First-principles data

At the r²SCAN+rVV10 level, UHBr2 (space group P63/mmc) shows a total magnetic moment per formula unit of 0.00 Bohr magnetons.
At the LDA level, BiPt6Cr (space group P4/mmm) (remark: another spin order may be lower) shows a total magnetic moment per formula unit of 3.40 Bohr magnetons.
According to r²SCAN+rVV10, As2SeS2 (space group Cm) has a total magnetic moment per formula unit of 0.00 Bohr magnetons.
At the PBE+U level, Pt4Ni3CaO12 (space group Im-3) (remark: another spin order may be lower) shows a total magnetic moment per formula unit of 6.0 Bohr magnetons.
At the r2SCAN level, V2YK3O8 (space group P-3m1) shows a total magnetic moment per formula unit of 0.00 Bohr magnetons.
According to r2SCAN, Mn2Ti4Sc (space group I4/mmm) has a total magnetic moment per formula unit of 0.00 Bohr magnetons.
At the optB88-vdW level, V2BiF9 (space group P321) (remark: another spin order may be lower) shows a total magnetic moment per formula unit of 4.00 Bohr magnetons.
According to r2SCAN, Ga2SrO4 (space group C2) has a total magnetic moment per formula unit of 0.00 Bohr magnetons.